Task: estimate the derived from the RPA on the spins' coupling (on r²SCAN+U's orbitals) result for Co$_3$(AsO$_4$)$_2$·8H$_2$O (C2/m) (remark: too small to rank the orders).
Answer: lead of the best antiparallel order over parallel spins by the RPA 1 meV per magnetic atom